[r2SCAN] rhombohedral BiKO6Ti2 [R3, rhombohedral]: unit-cell volume (hexagonal axes) = 371.1 Å³, number of atoms in the cell = 30
[HSEsol] orthorhombic dititanium nitride [Pmmn, orthorhombic]: unit-cell volume = 72.25 Å³, number of formula units Z = 2, volume per atom = 12.04 Å³
[r2SCAN] trigonal BBe9NO9 [P3m1, trigonal]: unit-cell volume (Z = 1) = 134.8 Å³
[PBEsol] orthorhombic BaO6SrTiZr [Pmmm, orthorhombic]: unit-cell volume = 132.3 Å³, number of atoms in the cell = 10
[HISS] tetragonal CuHgInS4Si [I-4, tetragonal]: unit-cell volume = 358.0 Å³, number of atoms in the cell = 16, volume per atom = 22.37 Å³
[r2SCAN] Sc5Sb3PSe [Cm]: unit-cell volume = 463.7 Å³, number of atoms in the cell = 20
[PW91] tetragonal AgC2Sc [P4/nmm, tetragonal]: unit-cell volume = 104.0 Å³, number of atoms in the cell = 8, volume per atom = 13.00 Å³
[PBEsol] CoNiAl6 [R3m]: unit-cell volume (hexagonal axes) = 344.0 Å³, number of atoms in the cell = 24